DFT results

[PBE] LaYAl2O6 (space group R32, #155): conventional cell volume (hexagonal axes) = 325.2 Å³, number of formula units Z = 3
[PBEsol] ordered Co2Si0.5Ge0.5 (space group Pmn21, #31): conventional cell volume (12 atoms) = 128.0 Å³
[MACE-MPA-0 (machine-learned potential)] BaScGaTe4 (space group P-42m, #111): conventional cell volume (Z = 2) = 534.1 Å³
[PBEsol] Zr4Co3NiGe4 (space group I-42m, #121): conventional cell volume (Z = 2) = 366.8 Å³, volume per atom = 15.28 Å³
[r2SCAN] Np5PS4 (space group I4/m): conventional cell volume (20 atoms) = 459.0 Å³
[PBEsol] InAl2GaAs2Sb2 (space group Pm): conventional cell volume = 216.3 Å³, number of formula units Z = 1
[PBEsol] BaPdGe (space group P213, #198): conventional cell volume = 305.6 Å³, number of atoms in the cell = 12, volume per atom = 25.46 Å³
[r2SCAN] Y2Co3GaO8 (space group P-1, #2): conventional cell volume (28 atoms) = 341.3 Å³, volume per atom = 12.19 Å³